DFT results

anatase TiO2 (I41/amd); r2SCAN; cell volume 136.8 Å³; number of formula units Z 4; volume per atom 11.40 Å³
SnTiS2Se2 (C2, No. 5); MACE-MPA-0 (machine-learned potential); unit cell volume 371.2 Å³; number of formula units Z 2; volume per atom 30.94 Å³
Sc-Pd compound ScPd2 (Immm, No. 71); r2SCAN; volume of the conventional unit cell 99.90 Å³; number of atoms in the cell 6
Pd-Cu-Au compound Pd8CuAu (Cmmm, No. 65); HSE06; cell volume V 299.0 Å³; number of atoms in the cell 20
Ho-Sc-Al compound Ho3Sc2Al4 (P63/mcm, No. 193); r2SCAN; volume of the conventional unit cell 410.0 Å³; number of atoms in the cell 18; volume per atom 22.78 Å³
NbTaSbO7F (Amm2, No. 38); rMS-RPBEl; conventional cell volume 270.4 Å³; number of formula units Z 2
In2Al3P2Sb3 (Cm, No. 8); PBEsol; volume of the conventional unit cell 549.5 Å³; number of formula units Z 2
Y-Mn-Pb compound YMn2Pb2 (I4/mmm, No. 139); PBEsol (remark: not the ground state); unit cell volume (10 atoms) 211.0 Å³
1T-GeS2; r²SCAN+D3(BJ); unit-cell volume 58.85 Å³; number of formula units Z 1
NiCd4In7Sn4As16 (I-4); r²SCAN+rVV10; volume of the conventional unit cell (64 atoms) 1749 Å³; volume per atom 27.33 Å³
antifluorite PtK2Cl6 (Fm-3m, No. 225); PBEsol; volume of the unit cell (Z = 4) 916.8 Å³
Cs2Hg3I8 (cesium mercury iodide) (Cm, No. 8); PBE0 (remark: it relaxed far from the starting structure); volume of the unit cell 1335 Å³; number of formula units Z 2
Zn2Mg4STe5 (P3m1, No. 156); HSE06; unit cell volume (12 atoms) 287.4 Å³
TaLi2SbN4 (C2/m, No. 12); PBE; unit-cell volume (16 atoms) 179.9 Å³; volume per atom 11.24 Å³
Ru6Ge2Si (P-62m, No. 189); PBEsol; volume of the unit cell (9 atoms) 120.2 Å³; volume per atom 13.36 Å³
Co-Cu-Al compound CoCu3Al5 (P2/m, No. 10); EAM (force field); volume of the unit cell 150.3 Å³; number of atoms in the cell 9
Li2RbSeCl (I4mm, No. 107); r2SCAN; unit-cell volume (10 atoms) 241.2 Å³
scheelite VTmO4; PBE; volume of the unit cell 280.1 Å³; number of formula units Z 4
RuPd3Ni2Si3 (ruthenium palladium nickel silicide) (Amm2, No. 38); r2SCAN; cell volume V (Z = 2) 233.7 Å³
BaPbSn4 (P6/mmm); PBEsol; unit cell volume 177.5 Å³; number of atoms in the cell 6
La-Zn-Ga compound La2Zn3Ga6 (P-62m, No. 189); r2SCAN; unit cell volume 218.2 Å³; number of formula units Z 1
ZnY2O4 (zinc yttrium oxide) (Fd-3m, No. 227); HSE06; volume of the unit cell 795.9 Å³; number of atoms in the cell 56
theta-Al2O3 (C2/m); SevenNet-l3i5 (machine-learned potential); unit-cell volume (20 atoms) 192.9 Å³; volume per atom 9.645 Å³
HfPtRhIn (F-43m); SevenNet-0 (machine-learned potential); volume of the conventional unit cell (16 atoms) 282.5 Å³